DFT results

We ran r2SCAN with HSE06 band edges on Si replacing B in orthorhombic B4CaO7 in #31 (Wyckoff 4b, (x, y, z) = (0.12, 0.67, 0.49)) and found that its transition level above valence band (+1/-1) is 6.08 eV, its transition level below conduction band (+1/-1) is 2.51 eV, its transition level above valence band (-1/-3) is 7.09 eV and its transition level below conduction band (-1/-3) is 1.50 eV.
We ran hybrid DFT (HSE06) on vanadium replacing Zn in clinopyroxene CaGe2O6Zn in #15 and found that its transition level above valence band (+3/+2) is 0.01 eV, its transition level below conduction band (+3/+2) is 4.50 eV, its transition level above valence band (+2/+1) is 1.48 eV, its transition level below conduction band (+2/+1) is 3.02 eV, its transition level above valence band (+1/0) is 3.81 eV and its transition level below conduction band (+1/0) is 0.69 eV.
We ran r2SCAN with HSE06 band edges on a vacant Zn site in tetragonal BaFPZn in #129 and found that its transition level above valence band (+2/0) is 0.13 eV, its transition level below conduction band (+2/0) is 1.10 eV, its transition level above valence band (0/-2) is 0.25 eV and its transition level below conduction band (0/-2) is 0.97 eV.
When P replacing Si in tetragonal As4Cd2GeSi in #82 is calculated with hybrid DFT (HSE06), the transition level above valence band (+1/0) is 1.01 eV and the transition level below conduction band (+1/0) is 0.00 eV.